According to r²SCAN, ZrSnO4 (space group C2/c) has a K/G of 2.28, a P-wave velocity V_P of 6.97 km/s, a transverse acoustic velocity of 3.67 km/s, an average acoustic velocity of 4.10 km/s, a Debye characteristic temperature of 541 K and a minimum phonon thermal conductivity of 1.6 W/m-K. At the r2SCAN+U level, FeV2O6 (space group C2/m) shows a K/G of 1.44, a P-wave velocity V_P of 5.08 km/s, a transverse acoustic velocity of 3.05 km/s, an average acoustic velocity of 3.37 km/s, a Debye characteristic temperature of 447 K and a minimum phonon thermal conductivity of 1.2 W/m-K. At the r²SCAN level, TaRhAu (space group Imm2) (remark: metallic, and in good metals electrons carry most of the heat) shows a K/G of 3.34, a P-wave velocity V_P of 4.30 km/s, a transverse acoustic velocity of 1.99 km/s, an average acoustic velocity of 2.24 km/s, a Debye characteristic temperature of 264 K and a minimum phonon thermal conductivity of 0.72 W/m-K. According to r²SCAN, HfZr9Zn2 (space group P4/mmm) (remark: metallic, and in good metals electrons carry most of the heat) has a K/G of 2.17, a P-wave velocity V_P of 4.60 km/s, a transverse acoustic velocity of 2.45 km/s, an average acoustic velocity of 2.74 km/s, a Debye characteristic temperature of 294 K and a minimum phonon thermal conductivity of 0.69 W/m-K. According to r²SCAN, Zr2Rh3Au (space group P-3m1) (remark: metallic, and in good metals electrons carry most of the heat) has a K/G of 3.92, a P-wave velocity V_P of 4.76 km/s, a transverse acoustic velocity of 2.07 km/s, an average acoustic velocity of 2.34 km/s, a Debye characteristic temperature of 273 K and a minimum phonon thermal conductivity of 0.76 W/m-K. According to r²SCAN, PdTiTeO6 (space group P-31c) has a K/G of 2.22, a P-wave velocity V_P of 6.15 km/s, a transverse acoustic velocity of 3.26 km/s, an average acoustic velocity of 3.65 km/s, a Debye characteristic temperature of 478 K and a minimum phonon thermal conductivity of 1.4 W/m-K. At the r2SCAN+rVV10 level, AgBi2Se4 (space group C2/m) (remark: metallic, and in good metals electrons carry most of the heat) shows a K/G of 3.87, a P-wave velocity V_P of 2.68 km/s, a transverse acoustic velocity of 1.18 km/s, an average acoustic velocity of 1.33 km/s, a Debye characteristic temperature of 131 K and a minimum phonon thermal conductivity of 0.31 W/m-K. At the r²SCAN level, Sr3MoO6 (space group R-3) shows a K/G of 2.71, a P-wave velocity V_P of 5.66 km/s, a transverse acoustic velocity of 2.82 km/s, an average acoustic velocity of 3.16 km/s, a Debye characteristic temperature of 374 K and a minimum phonon thermal conductivity of 0.99 W/m-K. According to r²SCAN, La2Rh3PdIn2 (space group P3m1) (remark: metallic, and in good metals electrons carry most of the heat) has a K/G of 2.84, a P-wave velocity V_P of 3.59 km/s, a transverse acoustic velocity of 1.76 km/s, an average acoustic velocity of 1.98 km/s, a Debye characteristic temperature of 212 K and a minimum phonon thermal conductivity of 0.52 W/m-K. At the r²SCAN level, LaMg4Ag2 (space group Cmmm) (remark: metallic, and in good metals electrons carry most of the heat) shows a K/G of 2.61, a P-wave velocity V_P of 4.10 km/s, a transverse acoustic velocity of 2.06 km/s, an average acoustic velocity of 2.31 km/s, a Debye characteristic temperature of 240 K and a minimum phonon thermal conductivity of 0.56 W/m-K. According to r2SCAN+rVV10, YSnTe3 (space group C2/m) (remark: metallic, and in good metals electrons carry most of the heat) has a K/G of 3.24, a P-wave velocity V_P of 2.98 km/s, a transverse acoustic velocity of 1.39 km/s, an average acoustic velocity of 1.57 km/s, a Debye characteristic temperature of 145 K and a minimum phonon thermal conductivity of 0.31 W/m-K. At the r²SCAN level, LaIn5 (space group Immm) (remark: metallic, and in good metals electrons carry most of the heat) shows a K/G of 2.25, a P-wave velocity V_P of 3.32 km/s, a transverse acoustic velocity of 1.76 km/s, an average acoustic velocity of 1.96 km/s, a Debye characteristic temperature of 195 K and a minimum phonon thermal conductivity of 0.43 W/m-K.